## ordered Mg0.5Zn0.5O (R-3m, no. 166), missing Zn atom (VZn), in the growth regime where the defect forms most readily
r²SCAN with HSE06 band edges results
defect formation energy at mid-gap: 1.13 eV

## Ba2ZnMoO6 (Fm-3m, no. 225), missing O atom (VO), in the growth regime where the defect forms most readily
r²SCAN with HSE06 band edges results
remark: further charges may be stable
defect formation energy at mid-gap: -1.30 eV

## parawollastonite (CaSiO3) (P21/c, no. 14), missing Ca atom (VCa), Wyckoff position 4e (0.03, 0.12, 0.25), at the chemical potential limit most favorable to the defect
r²SCAN with HSE06 band edges results
defect formation energy at mid-gap: 1.47 eV

## CdAs2 (I4122), Si on As's site, in the growth that favours it most
r²SCAN+rVV10 with HSE06 band edges results
defect formation energy at mid-gap: 1.35 eV

## BaAl(BO3)F2 (P-62c), K on Ba's site, in the growth that favours it most
r²SCAN with HSE06 band edges results
remark: further charges may be stable
defect formation energy at mid-gap: -0.48 eV

## Cd4TeSe3 (Pmm2), Tb on Cd's site, site 1b at 0 0.5 0.04, in the growth that favours it most
r²SCAN+rVV10 with HSE06 band edges results
defect formation energy at mid-gap: 0.58 eV

## HfNb3O6 (R-3, no. 148), F substitutional on O (FO), 18f site at (0.08, 0.5, 0.83), most favorable growth conditions for the defect
r²SCAN with HSE06 band edges results
defect formation energy at mid-gap: 0.90 eV

## ZnAs (Pbca), O on As's site, in the growth that favours it most
r²SCAN with HSE06 band edges results
defect formation energy at mid-gap: 2.21 eV

## C9H10N4S2 (P-1, no. 2), missing N atom (VN), 2i, frac. coords. 0.39 0.29 0.87, atomic μ fixed by the host's decomposition phases
r²SCAN+rVV10 with HSE06 band edges results
defect formation energy at mid-gap: 2.89 eV

## Zr3TiO8 (I-42m), Eu on Zr's site, site 2a at 0 0 0, in the growth that favours it most
r²SCAN with HSE06 band edges results
defect formation energy at mid-gap: 0.06 eV

## TiSnO3 (P21/m), Sb on Sn's site, in the growth that favours it most
r²SCAN+rVV10 with HSE06 band edges results
remark: further charges may be stable
defect formation energy at mid-gap: 0.84 eV

## ordered In0.5Al0.5Sb (R3m, no. 160), Sb self-interstitial (Sb_i), in the growth regime where the defect forms most readily
r²SCAN+rVV10 with HSE06 band edges results
defect formation energy at mid-gap: 2.81 eV

## Sr2Al6O11 (Pnnm), Sr vacancy, site 4g at 0.04 0.15 0, in the growth that favours it most
r²SCAN with HSE06 band edges results
remark: further charges may be stable
defect formation energy at mid-gap: 0.74 eV

## AgZnPO4 (P21, no. 4), missing Zn atom (VZn), Wyckoff position 2a at (0.48, 0.69, 0.17), chemical potentials set by the host's decomposition phases
r²SCAN with HSE06 band edges results
remark: further charges may be stable
defect formation energy at mid-gap: 1.17 eV

## Tl2GeSe3 (P-1, no. 2), missing Se atom (VSe), 2i site, fractional coordinates 0.24, 0.78, 0.08, growth regime where this defect forms most readily
r²SCAN+rVV10 with HSE06 band edges results
remark: further charges may be stable; From another starting structure this defect rearranged the whole cell, so a lower form exists, its energies are upper limits, and its levels may be wrong
defect formation energy at mid-gap: 0.78 eV

## CaAlO(BO3) (Ccc2, no. 37), antisite Al on the B sublattice (AlB), in the growth regime where the defect forms most readily
r²SCAN with HSE06 band edges results
defect formation energy at mid-gap: 1.61 eV